{"formula": "AlCsS2", "sg": "C2/c", "xc": "DFT-PBEsol", "unit cell volume [Å³]": 480.6, "number of formula units Z": 4, "volume per atom [Å³]": 30.04}
{"formula": "Ga9Ru3Dy2", "sg": "Cmcm", "xc": "DFT-r2SCAN", "unit cell volume [Å³]": 923.4, "number of atoms in the cell": 56, "volume per atom [Å³]": 16.49}
{"formula": "Pu3Ga4Al7", "sg": "C2/m", "xc": "DFT-r2SCAN", "unit cell volume [Å³]": 530.0, "number of formula units Z": 2}
{"formula": "ScNiSe", "sg": "P4/nmm", "xc": "r2SCAN+rVV10", "unit cell volume [Å³]": 105.1, "number of formula units Z": 2}